Simulation summary

We ran DFT-r2SCAN on Ni2CuAl4 (space group R-3m) and found that its convex hull distance ΔE_hull is 49 meV per atom, its cohesive energy is 4.43 eV atom⁻¹, its DOS(EF) is 0.33 per eV per atom, its band-structure Sommerfeld coefficient γ_band is 5.46 mJ/(mol K²) and its ρ is 5.15 g cm⁻³.
We ran DFT-r2SCAN on tetragonal ordered HfPdCuIn0.5Al0.5 (space group P-4m2) and found that its convex hull distance ΔE_hull is 15 meV per atom, its cohesive energy is 4.88 eV atom⁻¹, its DOS(EF) is 0.36 per eV per atom, its band-structure Sommerfeld coefficient γ_band is 3.40 mJ/(mol K²), its ρ is 10.76 g cm⁻³ and its spin-orbit-corrected formation energy per atom is -0.543 eV atom⁻¹.
When orthorhombic LiBaAs2 (space group Pnma) is calculated with r²SCAN+rVV10, the convex hull distance ΔE_hull is 57 meV per atom, the cohesive energy is 3.46 eV atom⁻¹, the DOS(EF) is 0.20 per eV per atom, the band-structure Sommerfeld coefficient γ_band is 1.88 mJ/(mol K²) and the ρ is 4.91 g cm⁻³.
When tetragonal V4CoIr4 (space group I4/mmm) is calculated with DFT-r2SCAN, the convex hull distance ΔE_hull is 122 meV per atom, the cohesive energy is 6.18 eV atom⁻¹, the DOS(EF) is 0.72 per eV per atom, the band-structure Sommerfeld coefficient γ_band is 15.30 mJ/(mol K²), the ρ is 14.26 g cm⁻³ and the spin-orbit-corrected formation energy per atom is -0.419 eV atom⁻¹.
We ran DFT-r2SCAN on tetragonal LaCu9Sn4 (space group I4/mcm) and found that its convex hull distance ΔE_hull is 0.0 meV per atom, its cohesive energy is 3.90 eV atom⁻¹, its DOS(EF) is 0.23 per eV per atom, its band-structure Sommerfeld coefficient γ_band is 7.4 mJ/(mol K²), its ρ is 8.64 g cm⁻³ and its spin-orbit-corrected formation energy per atom is -0.185 eV atom⁻¹.
Experimentally, CuZn2 (danbaite, cubic) has a density of 7.36 g/cm³ (calculated from cell, X-ray). When orthorhombic CuZn2 (space group Pnma) is calculated with DFT-r2SCAN, the convex hull distance ΔE_hull is 23 meV per atom, the cohesive energy is 2.37 eV atom⁻¹, the DOS(EF) is 0.22 per eV per atom, the band-structure Sommerfeld coefficient γ_band is 1.59 mJ/(mol K²) and the ρ is 8.34 g cm⁻³.
When orthorhombic LaPt2Si (space group Cmcm) is calculated with DFT-r2SCAN, the convex hull distance ΔE_hull is 0.0 meV per atom, the cohesive energy is 6.22 eV atom⁻¹, the DOS(EF) is 0.57 per eV per atom, the band-structure Sommerfeld coefficient γ_band is 5.32 mJ/(mol K²), the ρ is 11.57 g cm⁻³ and the spin-orbit-corrected formation energy per atom is -1.209 eV atom⁻¹.
When Ca3Co4Sn4 (space group I-43m) is calculated with DFT-r2SCAN, the convex hull distance ΔE_hull is 160 meV per atom, the cohesive energy is 3.73 eV atom⁻¹, the DOS(EF) is 0.78 per eV per atom, the band-structure Sommerfeld coefficient γ_band is 20.4 mJ/(mol K²), the ρ is 6.00 g cm⁻³ and the spin-orbit-corrected formation energy per atom is -0.263 eV atom⁻¹.
We ran DFT-r2SCAN on tetragonal CoRh2Pt (space group P4/mmm) and found that its convex hull distance ΔE_hull is 5 meV per atom, its cohesive energy is 5.39 eV atom⁻¹, its DOS(EF) is 0.81 per eV per atom, its band-structure Sommerfeld coefficient γ_band is 7.64 mJ/(mol K²), its ρ is 13.96 g cm⁻³ and its spin-orbit-corrected formation energy per atom is -0.062 eV atom⁻¹.
When AgNpTiS4 (space group Imma) is calculated with DFT-r2SCAN, the convex hull distance ΔE_hull is 32 meV per atom, the cohesive energy is 4.82 eV atom⁻¹, the DOS(EF) is 0.27 per eV per atom, the band-structure Sommerfeld coefficient γ_band is 4.41 mJ/(mol K²), the ρ is 5.51 g cm⁻³ and the spin-orbit-corrected formation energy per atom is -1.399 eV atom⁻¹.
When trigonal Ba3Sr8Ca (space group P-31m) is calculated with DFT-r2SCAN, the convex hull distance ΔE_hull is 12 meV per atom, the cohesive energy is 1.88 eV atom⁻¹, the DOS(EF) is 1.09 per eV per atom, the band-structure Sommerfeld coefficient γ_band is 30.7 mJ/(mol K²) and the ρ is 2.75 g cm⁻³.
When IrIn6Sb2 (space group P-62m) is calculated with r²SCAN+rVV10, the convex hull distance ΔE_hull is 116 meV per atom, the cohesive energy is 3.33 eV atom⁻¹, the DOS(EF) is 0.34 per eV per atom, the band-structure Sommerfeld coefficient γ_band is 7.20 mJ/(mol K²), the ρ is 8.49 g cm⁻³ and the spin-orbit-corrected formation energy per atom is -0.098 eV atom⁻¹.
When Mg4Cu3 (space group I4/mmm) is calculated with DFT-r2SCAN, the convex hull distance ΔE_hull is 68 meV per atom, the cohesive energy is 2.68 eV atom⁻¹, the DOS(EF) is 0.28 per eV per atom, the band-structure Sommerfeld coefficient γ_band is 4.62 mJ/(mol K²) and the ρ is 4.12 g cm⁻³.
We ran DFT-r2SCAN on Sc6AlSb2 (space group P-62m) and found that its convex hull distance ΔE_hull is 28 meV per atom, its cohesive energy is 4.35 eV atom⁻¹, its DOS(EF) is 0.65 per eV per atom, its band-structure Sommerfeld coefficient γ_band is 13.86 mJ/(mol K²), its ρ is 4.28 g cm⁻³ and its spin-orbit-corrected formation energy per atom is -0.696 eV atom⁻¹.
When triclinic Ta4Rh5Ir (space group P-1) is calculated with DFT-r2SCAN, the convex hull distance ΔE_hull is 46 meV per atom, the cohesive energy is 7.20 eV atom⁻¹, the DOS(EF) is 0.70 per eV per atom, the band-structure Sommerfeld coefficient γ_band is 16.5 mJ/(mol K²), the ρ is 15.51 g cm⁻³ and the spin-orbit-corrected formation energy per atom is -0.585 eV atom⁻¹.
Experiment gives FeSbTe (arsenopyrite type, P21/c) a density of 7.97 g/cm³ (298 K, X-ray density). We ran DFT-r2SCAN on FeSbTe (space group Pmn21) and found that its convex hull distance ΔE_hull is 78 meV per atom, its cohesive energy is 3.17 eV atom⁻¹, its DOS(EF) is 0.13 per eV per atom, its band-structure Sommerfeld coefficient γ_band is 0.90 mJ/(mol K²), its ρ is 7.91 g cm⁻³ and its spin-orbit-corrected formation energy per atom is -0.006 eV atom⁻¹.